compound; symmetry; method; result
Fr6H2BrF3; Cm; PBEsol; "cell volume 792.8 Å³; number of atoms in the cell 24"
Ba3CS; Pnma; r²SCAN; "unit cell volume 645.2 Å³; number of formula units Z 4; volume per atom 32.26 Å³"
ScTiNi4; F-43m; PBEsol; "volume of the conventional unit cell 303.1 Å³; number of atoms in the cell 24; volume per atom 12.63 Å³"
NaOsBr5; C2/c; r2SCAN+rVV10; "conventional cell volume 771.1 Å³; number of atoms in the cell 28"